First-principles data

[DFT (PBE)] TlFeF4 in Ama2: cell volume (24 atoms) = 507.6 Å³
[DFT (r2SCAN)] Sc₃HfSn₂N₂ in P3m1, no. 156: cell volume (8 atoms) = 134.6 Å³, volume per atom = 16.83 Å³
[PET-OMat-S (machine-learned potential)] HfNi2Si2 in I4/mmm: cell volume = 135.3 Å³, number of atoms in the cell = 10
[DFT (PBEsol)] MgZn₅SSe₅ in Cm, no. 8: cell volume = 513.7 Å³, number of atoms in the cell = 24
[DFT (r2SCAN)] Cs₂CeI₆ in P3̄m1, no. 164: cell volume (Z = 1) = 431.4 Å³
[hybrid DFT (HSE06)] ScGaN₂ in P4/nmm, no. 129: cell volume = 83.78 Å³, number of formula units Z = 2, volume per atom = 10.47 Å³
[DFT (r2SCAN)] Y₉CN₅F₆ in Cm, no. 8: cell volume (42 atoms) = 602.3 Å³
[r²SCAN+rVV10] MgCdSb₄ in C2, no. 5: cell volume = 744.7 Å³, number of formula units Z = 4, volume per atom = 31.03 Å³
[PET-MAD-S 1.6 (machine-learned potential)] Hf₂ZrVSi₄ in Pmm2, no. 25: cell volume (8 atoms) = 133.6 Å³
[DFT-LDA] Ag₂SiS₃ in Imm2, no. 44: cell volume = 238.3 Å³, number of atoms in the cell = 12
[SCAN] α-SnS in Pnma: cell volume = 201.3 Å³, number of atoms in the cell = 8
[DFT (PBEsol)] rock-salt zinc oxide: cell volume = 77.63 Å³, number of atoms in the cell = 8